First-principles data

compound & symmetry & theory & result \\
\hline
rock-salt HgS & Fm-3m & OFR2 & unit cell volume (Z = 4) 165.5 Å³ \\
P2 Sb2 Sc1 Ti3 & P3m1, no. 156 & DFT (r2SCAN) & unit cell volume (Z = 1) 151.1 Å³ \\